DFT results

Li2BeSiTe4 (space group I-4) by r2SCAN+rVV10 -> mean phonon frequency ⟨ω⟩ for Li atoms 304 cm⁻¹, mean phonon frequency ⟨ω⟩ for Be atoms 419 cm⁻¹, mean phonon frequency ⟨ω⟩ for Si atoms 326 cm⁻¹, mean phonon frequency ⟨ω⟩ for Te atoms 99 cm⁻¹
HgIn (space group R-3m) by r²SCAN -> mean phonon frequency ⟨ω⟩ for Hg atoms 51 cm⁻¹, mean phonon frequency ⟨ω⟩ for In atoms 68 cm⁻¹
BiTiSbO6 (space group P-31c) by r²SCAN -> mean phonon frequency ⟨ω⟩ for Bi atoms 83 cm⁻¹, mean phonon frequency ⟨ω⟩ for Ti atoms 303 cm⁻¹, mean phonon frequency ⟨ω⟩ for Sb atoms 229 cm⁻¹, mean phonon frequency ⟨ω⟩ for O atoms 428 cm⁻¹
Sc6TeO12 (space group R-3) by r²SCAN -> mean phonon frequency ⟨ω⟩ for Sc atoms 279 cm⁻¹, mean phonon frequency ⟨ω⟩ for Te atoms 265 cm⁻¹, mean phonon frequency ⟨ω⟩ for O atoms 451 cm⁻¹